First-principles data

Ti₈C₃N₄ (R3̄m, No. 166), dilute limit of Cu doping | DFT-r2SCAN | relaxation volume of the Cu solute: 9.2 Å³ | change in heat of solution ΔH_sol on going from the elemental reference to saturation: 0.00 eV